Simulation summary

crystal	space group	functional	result	experimental value
AgTaS3	Pnma	DFT-r2SCAN	E_above_hull 32 meV atom⁻¹; E_coh 4.72 eV per atom; density 5.55 g/cc; DFT+SOC formation energy -0.776 eV per atom	AgTaS3 (phase not stated): density 6.82 g/cm³ (orthorhombic, layered)
NiFe3Sb2(PO4)6	R3	r2SCAN+U	E_above_hull 87 meV atom⁻¹; density 3.77 g/cc; DFT+SOC formation energy -2.061 eV per atom	-
Na3CoGa3O8	R-3m	r2SCAN+U	E_above_hull 17 meV atom⁻¹; density 4.83 g/cc	-
C14H12BBrF4O2	P-1	r2SCAN+rVV10	E_above_hull 224 meV atom⁻¹; E_coh 5.03 eV per atom; density 1.83 g/cc	-